First-principles data

Formula & Method & Remark & Change in threshold voltage [V] & Δt (thickness added to the stack) [Å] & Energy per cation relative to the crystalline oxide [eV] \\
\hline
amorphous SiO$_2$/largely crystalline HfO$_2$ with a mixed oxide layer of 50% Rb and 50% Zr & r²SCAN & a learned potential made the glass & -1.130 & 2.787 & -0.944 \\
amorphous SiO$_2$/largely crystalline HfO$_2$ with a mixed oxide layer of 75% Ti and 25% Hg & r²SCAN & a learned potential made the glass & -0.390 & 2.483 & 0.079 \\